With r²SCAN with HSE06 band edges, we obtain for N on O's site in Ba3Nb2O2(PO4)4 (space group P-1) (site 2i at 0.05 0.19 0.22) an emission linewidth at 300 K for electron capture by the 0 charge state of 0.81 eV.

With r²SCAN+rVV10 with HSE06 band edges, we obtain for a Te$_{\mathrm{Ga}}$ center in Ga$_2$Te$_3$ (space group Cc, monoclinic) (Wyckoff position 4a (0.03, 0.25, 0.5)) an emission linewidth at 300 K for electron capture by the 0 charge state of 0.35 eV.